With DFT (LDA), we obtain for Rb2SeCl6 in Fm-3m a unit cell volume (36 atoms) of 901.2 Å³.
Calculations on ZrAlSiN in P6_3mc, no. 186 with DFT-r2SCAN yield a unit cell volume of 108.1 Å³, a number of formula units Z of 2 and a volume per atom of 13.51 Å³.
With DFT-r2SCAN, we obtain for Al3Ru2Ni in Cmmm, no. 65 a unit cell volume (Z = 2) of 153.4 Å³.
Calculations on Ga2Rh4CoCr in P4/mmm, no. 123 with DFT-r2SCAN yield a unit cell volume of 106.4 Å³, a number of formula units Z of 1 and a volume per atom of 13.30 Å³.
Calculations on AgCu2Fr3Sb2 in C2/m, no. 12 with DFT-HSE06 yield a unit cell volume of 614.5 Å³ and a number of formula units Z of 2.
Calculations on In6Zn3Nb4Si3 in Pmm2, no. 25 with PET-OMat-S (machine-learned potential) yield a conventional cell volume of 291.2 Å³, a number of atoms in the cell of 16 and a volume per atom of 18.20 Å³.
With DFT-r2SCAN, we obtain for Ba2Pt2Au in Cmce a cell volume V of 524.2 Å³ and a number of formula units Z of 4.
Calculations on GaAl2BN4 in I-42m with rMS-RPBEl yield a unit-cell volume (16 atoms) of 152.2 Å³.
Calculations on CsSmCdS3 in Cmcm with DFT-r2SCAN yield a cell volume V of 717.6 Å³, a number of atoms in the cell of 24 and a volume per atom of 29.90 Å³.
Calculations on AuCoRh2Mg4 in R-3m, no. 166 with SevenNet-0 (machine-learned potential) yield a unit cell volume (hexagonal axes, 24 atoms) of 370.9 Å³.
With DFT-r2SCAN, we obtain for V5Nb3 in Cmmm, no. 65 a unit-cell volume (Z = 2) of 241.4 Å³ and a volume per atom of 15.09 Å³.
With SevenNet-l3i5 (machine-learned potential), we obtain for Al2Ga2N3P in P3m1, no. 156 a unit cell volume of 101.7 Å³ and a number of formula units Z of 1.